Simulation summary

compound, space group, system, method, remark, electron spin polarization in an energy window around E_F [%]
Ag5Ni3, Cmmm, ferromagnetic, WC, doubtful, -23.30
FeNi6, R-3, "(10-11) surface, 4.1 Å film", HISS, doubtful, -10.17
CoPtPdNi, I-4m2, "(100) surface, 5.6 Å film", SOGGA, doubtful, -73.52